DFT results

Crystal	Symmetry	System	Functional	Result
CH3NH3AsO2·H2O	P21, no. 4	holes in the valence band	HSE06+SOC	Seebeck coefficient at 600 K (doping 1e+18 per cm³) 647 μV/K; Seebeck coefficient at 600 K (doping 1e+19 per cm³) 448 μV/K; Seebeck coefficient at 600 K (doping 1e+20 per cm³) 250 μV/K; Seebeck coefficient at 600 K (doping 1e+21 per cm³) 66 μV/K
KRh(SeO4)2	R-3, no. 148	-	DFT-r2SCAN	calculated least direct gap 2.26 eV
La2Ni3ZnSn4	P-4m2, no. 115	-	DFT-r2SCAN	mean Bader basin volume (La) 22.8 Å³; mean Bader basin volume (Ni) 17.1 Å³; mean Bader basin volume (Zn) 16.8 Å³; mean Bader basin volume (Sn) 23.7 Å³
SrLa2Se4	Fd-3m, no. 227	-	r2SCAN+rVV10	rms displacement along one axis at 298 K (Sr) 0.137 Å; rms displacement along one axis at 298 K (La) 0.133 Å; rms displacement along one axis at 298 K (Se) 0.138 Å
Rb3K3HgF8	R-3m, no. 166	-	DFT-r2SCAN	energy of formation -2.66 eV per atom
ordered GaSb0.75As0.25	P-43m, no. 215	-	r2SCAN+rVV10	bulk modulus 59 GPa
ordered Sn0.25Si0.75	Cm, no. 8	+1.5% (001) biaxial strain	DFT-PBEsol	volume 23.6 Å³ per atom
pyrite-type MgTe2	Pa-3	-	DFT-r2SCAN	bulk modulus 41 GPa
Fe5Al3B2	P4/mbm, no. 127	-	DFT-r2SCAN	elastic constant (C11) 188 GPa; elastic constant (C12) 164 GPa; elastic constant (C13) 106 GPa; elastic constant (C33) 247 GPa; elastic constant (C44) 132 GPa; elastic constant (C66) 36.8 GPa
gamma′-trinickel aluminide	Pm-3m, no. 221	-	DFT-r2SCAN	mean on site force constant (Ni) 162 N/m; mean on site force constant (Al) 150 N/m
bismuth platinate	Fd-3m, no. 227	-	an optimally tuned hybrid (PBE-based, with a spin-orbit correction)	calculated excess of the least direct gap over the band gap, by the optimally tuned hybrid 0.11 eV
wurtzite gallium nitride	P63mc, no. 186	B–B defect pair (B_Ga–B_Ga)	DFT-r2SCAN	transition level above valence band (+1/0) 0.40 eV
Mg3Bi2	I-42d	temperature: 600, bands: hse06, carriers: holes, doping: 19	strained cells' stresses (r2SCAN)	longitudinal modulus, as AMSET was given it 60 GPa
Y6GaBi2	P-62m, no. 189	-	r2SCAN+rVV10	mean Bader basin volume (Y) 21.4 Å³; mean Bader basin volume (Ga) 38.2 Å³; mean Bader basin volume (Bi) 45.2 Å³
C15H9BrN6O8	P-1, no. 2	-	r2SCAN+rVV10	electrons per atom (filled shells, C 2p) 2.6; band centre from the valence band top (filled shells, C 2p) -5.75 eV; electrons per atom (filled shells, H 1s) 0.6; band centre from the valence band top (filled shells, H 1s) -6.76 eV; electrons per atom (filled shells, O 2p) 4.3; band centre from the valence band top (filled shells, O 2p) -4.17 eV
Y4Cu2ZnGa	R-3m	-	DFT-r2SCAN	volume 21.9 Å³ per atom